Q: What does r2SCAN+rVV10 give for PbSO4 (lead sulfate) (space group Pmn2_1, orthorhombic)?
A: The density is 5.88 g/cm3, the formation energy with respect to competing phases is 48 meV atom⁻¹ and the cohesive energy per atom is 4.52 eV atom⁻¹.
In experiments on PbSO4 (Pnma), the cohesive energy is 2390.4 kJ/mol (standard enthalpy of atomisation at 298 K). In experiments on PbSO4 (anglesite, Pnma), the density is 6.2 g/cm³.